DFT results

Formula & Symmetry & Functional & net magnetic moment μ [μB/atom] \\
\hline
Sr$_{11}$Ru$_{10}$O$_{33}$ & P-1 & r2SCAN meta-GGA & 0.00 \\
Cs4Al2O4(O2) & C2/m & r2SCAN0 & 0.00 \\